* Ba2Bi2O5 (space group P21/m): r2SCAN+U volume 21.5 Å³ per atom